Calculations on tetragonal TcRb<sub>2</sub>I<sub>4</sub>Br<sub>2</sub> (I4/mmm, #139) with r2SCAN+rVV10 yield a ΔE<sub>hull</sub> of 7 meV per atom, a crystal binding energy relative to isolated atoms of 2.95 eV/atom, a theoretical density of 4.68 g cm⁻³ and a ΔE<sub>f</sub> with SOC of -1.043 eV/atom. With DFT-r2SCAN, we obtain for tetragonal ordered Cs<sub>0.8</sub>Rb<sub>0.2</sub>F (I4/m, #87) a ΔE<sub>hull</sub> of 5 meV per atom, a crystal binding energy relative to isolated atoms of 3.64 eV/atom and a theoretical density of 4.51 g cm⁻³.